DFT results

Sr2As3P3 (space group Cm) by LAK → strong-absorption onset (α = 10 μm⁻¹) 1.998 eV, R(589 nm) 31.70 %, optical constant n at 589 nm 3.489, 589 nm extinction coefficient 0.531, optical constant n at 193 nm 1.858, 193 nm extinction coefficient 2.313
Lu2NbVO8 (space group C2), at p = 4.5 GPa by HSE06 → strong-absorption onset (α = 10 μm⁻¹) 4.525 eV, R(589 nm) 15.96 %, optical constant n at 589 nm 2.331, 589 nm extinction coefficient 0.000, optical constant n at 193 nm 2.818, 193 nm extinction coefficient 1.071
Sr2MgSe3 (space group Immm), lattice parameters set to Ca2MgSe3 values by LAK → strong-absorption onset (α = 10 μm⁻¹) 3.724 eV, R(589 nm) 16.89 %, optical constant n at 589 nm 2.396, 589 nm extinction coefficient 0.000, optical constant n at 193 nm 2.624, 193 nm extinction coefficient 1.249
Ca2MgSi2Se7 (space group P-421m) by PBEsol → strong-absorption onset (α = 10 μm⁻¹) 3.020 eV, R(589 nm) 23.28 %, optical constant n at 589 nm 2.864, 589 nm extinction coefficient 0.000, optical constant n at 193 nm 1.877, 193 nm extinction coefficient 2.080
SrPbHf2O6 (space group Imm2) by r²SCAN → strong-absorption onset (α = 10 μm⁻¹) 4.479 eV, R(589 nm) 15.19 %, optical constant n at 589 nm 2.278, 589 nm extinction coefficient 0.000, optical constant n at 193 nm 2.623, 193 nm extinction coefficient 1.322
CaLaBiZrO6 (space group R3), lattice parameters set to SrLaBiZrO6 values by r²SCAN → strong-absorption onset (α = 10 μm⁻¹) 4.408 eV, R(589 nm) 14.13 %, optical constant n at 589 nm 2.205, 589 nm extinction coefficient 0.000, optical constant n at 193 nm 2.247, 193 nm extinction coefficient 1.678
BaNiCl6 (space group R-3m) by BEEF-vdW → strong-absorption onset (α = 10 μm⁻¹) 0.851 eV, R(589 nm) 6.710 %, optical constant n at 589 nm 1.292, 589 nm extinction coefficient 0.535, optical constant n at 193 nm 2.045, 193 nm extinction coefficient 0.388
Tl2ZnF4 (space group I4/mmm) by HSE06 → strong-absorption onset (α = 10 μm⁻¹) 5.039 eV, R(589 nm) 7.803 %, optical constant n at 589 nm 1.775, 589 nm extinction coefficient 0.000, optical constant n at 193 nm 1.902, 193 nm extinction coefficient 1.044
Te2O3F2 (space group P-1), uniaxially strained by +3.6% along [100] by HSE06+D3(BJ) → strong-absorption onset (α = 10 μm⁻¹) 4.960 eV, R(589 nm) 11.52 %, optical constant n at 589 nm 2.027, 589 nm extinction coefficient 0.000, optical constant n at 193 nm 2.180, 193 nm extinction coefficient 1.144
Mg2AsN3 (space group Cmc21), +1.12% shear strain between [100] and [001] by LAK → strong-absorption onset (α = 10 μm⁻¹) 5.010 eV, R(589 nm) 12.54 %, optical constant n at 589 nm 2.096, 589 nm extinction coefficient 0.000, optical constant n at 193 nm 2.519, 193 nm extinction coefficient 0.780
NaLi2BiO4 (space group Fmmm) by DD-r²SCANH → strong-absorption onset (α = 10 μm⁻¹) 3.484 eV, R(589 nm) 13.13 %, optical constant n at 589 nm 2.136, 589 nm extinction coefficient 0.000, optical constant n at 193 nm 2.072, 193 nm extinction coefficient 0.681
K2TiBr6 (space group I4/m) by HSEsol → strong-absorption onset (α = 10 μm⁻¹) 2.939 eV, R(589 nm) 13.84 %, optical constant n at 589 nm 2.184, 589 nm extinction coefficient 0.000, optical constant n at 193 nm 2.099, 193 nm extinction coefficient 0.777